DFT results

Calculations on Rb2SnGeBr6 (P4/mmm) with PET-OMAD-S+D3(BJ) (machine-learned potential) yield a conventional cell volume of 335.9 Å³, a number of formula units Z of 1 and a volume per atom of 33.59 Å³.